Simulation summary

Calculations on RuGaGe (F-43m) with DFT-LDA yield a cell volume of 193.9 Å³ and a number of formula units Z of 4.
With r²SCAN, we obtain for CaRu$_{2}$O$_{4}$ (Pnma) a conventional cell volume of 306.0 Å³ and a number of formula units Z of 4.
Calculations on Y$_{3}$NiB$_{7}$ (Cmcm) with r²SCAN yield a unit cell volume of 506.0 Å³ and a number of formula units Z of 4.
Calculations on Au4I3Cl (Cmm2) with r2SCAN+rVV10 yield a unit cell volume (16 atoms) of 480.5 Å³.
Calculations on alpha-Sr$_{2}$VO$_{4}$ (I4/mmm) with r²SCAN yield a unit-cell volume (Z = 2) of 183.8 Å³ and a volume per atom of 13.13 Å³.
Calculations on CoIr (R-3m) with r²SCAN yield a cell volume V (hexagonal axes, 6 atoms) of 76.80 Å³ and a volume per atom of 12.80 Å³.
With r²SCAN, we obtain for Hf2CP (P63/mmc) a unit cell volume (8 atoms) of 121.3 Å³.
Calculations on KTaMoO$_{6}$ (Pnma) with HSE yield a cell volume V of 593.6 Å³ and a number of formula units Z of 4.
Calculations on CuAu-ordered GaAlN$_{2}$ with DFT-LDA yield a unit cell volume of 42.68 Å³ and a number of atoms in the cell of 4.
Calculations on TaSn2 (P6422) with r2SCAN+D3(BJ)-ATM yield a volume of the conventional unit cell (Z = 3) of 182.8 Å³.
Calculations on Zr$_{2}$RhPt$_{9}$ (P4/mmm) with r²SCAN yield a volume of the conventional unit cell of 190.6 Å³ and a number of formula units Z of 1.
Calculations on SrAl$_{2}$SnO$_{6}$ (I-42m) with r²SCAN yield a unit-cell volume (20 atoms) of 206.5 Å³.
With r2SCAN+rVV10, we obtain for Au(O$_{2}$)F$_{4}$ (P-1) a unit cell volume (7 atoms) of 99.82 Å³ and a volume per atom of 14.26 Å³.
With SCAN+rVV10, we obtain for TiPdGe (P6$_{3}$/mmc) a cell volume V of 89.54 Å³ and a number of atoms in the cell of 6.
With r²SCAN, we obtain for Cu$_{2}$MgGeSe$_{4}$ (Pmn2$_{1}$) a cell volume V (16 atoms) of 361.6 Å³ and a volume per atom of 22.60 Å³.
With r²SCAN, we obtain for Ni$_{4}$O$_{5}$ (C2/m) a cell volume V of 344.9 Å³ and a number of formula units Z of 4.
Calculations on Sr$_{4}$AsBiO (I4mm) with vdW-DF3-opt2 yield a cell volume V (14 atoms) of 411.4 Å³.
With rev-vdW-DF2, we obtain for GaS (R-3m) a unit cell volume (hexagonal axes, 12 atoms) of 262.1 Å³ and a volume per atom of 21.84 Å³.
Calculations on SrNiIn (Pnma) with r²SCAN yield a cell volume V of 278.9 Å³, a number of formula units Z of 4 and a volume per atom of 23.24 Å³.
With GGA-PBEsol, we obtain for Ti$_{2}$RuAl$_{3}$ (P6$_{3}$/mmc) a unit-cell volume (Z = 2) of 182.8 Å³.
With r²SCAN, we obtain for La2GaAl2Si (P-6m2) a unit cell volume of 143.2 Å³, a number of atoms in the cell of 6 and a volume per atom of 23.86 Å³.
With r²SCAN, we obtain for Sm5Ir2Tl (I4/mcm) a unit cell volume (Z = 4) of 862.4 Å³.
With SevenNet-0+D3(BJ) (machine-learned potential), we obtain for demicheleite-(Cl) (BiSCl) (Pnma) a cell volume V (12 atoms) of 302.5 Å³.
With PET-MAD-S 1.6 (machine-learned potential), we obtain for GaAl$_{2}$BN$_{4}$ (I-42m) a unit cell volume (Z = 2) of 149.3 Å³.